Computed values

| formula | symmetry | case | functional | isomer shift δ at the Gd site referred to a source embedded in SmPd<sub>3</sub> [mm/s] | Gd Mössbauer quadrupole coupling constant e²qQ [mm/s] | principal EFG component V<sub>zz</sub> at the Gd site [×10²¹ V/m²] | η<sub>Q</sub>(Gd) |
|---|---|---|---|---|---|---|---|
| Gd2O3 | R-3c | 155Gd Mössbauer spectrum | r²SCAN | 0.49 | 5.15 | 11.7 | 0.00 |
| Gd<sub>2</sub>RhGa<sub>4</sub>Ge<sub>2</sub> | I4/mmm | 155Gd Mössbauer resonance | r²SCAN | 0.58 | -0.23 | -0.53 | 0.67 |
| gadolinium chloride | Cmcm | 155Gd Mössbauer resonance | r2SCAN+rVV10 | 0.61 | -4.12 | -9.37 | 0.21 |